Simulation summary

When Rb3Ag3P2 (R-3m) is calculated with r2SCAN, the magnetic moment per formula unit is 0.00 μB.

We ran r²SCAN+rVV10 on Rb3Cu2MgBr9 (P-3m1) and found that its net moment is 0.00 μB per formula unit.

We ran r²SCAN+rVV10 on InSiHS (P21/m) and found that its net magnetic moment per formula unit is 0.00 μB.

We ran r2SCAN on Y2IrGa3 (P63/mmc) and found that its magnetic moment per formula unit is 0.27 μB.

When Sc4O5 (I4/m) is calculated with r2SCAN, the total spin moment per formula unit is 0.00 μB.

We ran HSE06+D3 on NaInBr2 (I41/amd) and found that its net moment is 0.00 μB per formula unit.

We ran r²SCAN+rVV10 on GeH4 (I213) and found that its net magnetic moment per formula unit is 0.00 μB.

We ran r²SCAN+rVV10 on PbPdF4 (I4/mcm) and found that its total spin moment is 0.00 μB per formula unit.

When Tl2PtI5Cl (P21) is calculated with r²SCAN+rVV10, the magnetic moment is 0.00 μB/formula unit.

When BaMg4Si3 (P4/mmm) is calculated with r2SCAN, the net moment per formula unit is 0.00 μB.

We ran r2SCAN on Ba3Rh2HfO9 (P-3m1) and found that its net moment per formula unit is 2.00 μB.

We ran r²SCAN+U on MgFe4MoO8 (C2/m) and found that its magnetic moment is 0.00 μB/formula unit.

When wolframite-type MnWO4 is calculated with r2SCAN (remark: in its own antiferromagnetic order), the net moment is 0.00 μB/formula unit.

When Ta3GaN (Pm-3m) is calculated with r2SCAN, the net magnetic moment is 0.46 μB per formula unit.

When MnPdPtCo (P4mm) is calculated with PBE (remark: another spin order may be lower), the total magnetic moment is 5.66 μB per formula unit.

When LiFeGaF6 (P321) is calculated with r2SCAN (remark: another spin order may be lower), the net moment per formula unit is 4.00 μB.

We ran r2SCAN on Zr2Bi (I4/mmm) and found that its net magnetic moment is 0.00 μB per formula unit.

We ran r2SCAN on Ni2GaGe (P21) and found that its net magnetic moment is 0.00 μB/formula unit.

When WMo2Te6 (P21/m) is calculated with r²SCAN+rVV10, the total spin moment is 0.00 μB per formula unit.

We ran PBEsol+SOC on VCuZn2 (P4/mmm) (remark: not the ground state) and found that its net magnetic moment per formula unit is 1.04 μB.

We ran r2SCAN on Mn5Ga2Al (I4/mmm) and found that its magnetic moment per formula unit is 0.00 μB.

We ran r²SCAN+rVV10 on BaGa (R-3m) and found that its total spin moment per formula unit is 0.00 μB.

When YB2C2 (P4/mbm) is calculated with r2SCAN, the magnetic moment per formula unit is 0.00 μB.

When PdHgPb (F-43m) is calculated with r2SCAN, the net moment per formula unit is 0.00 μB.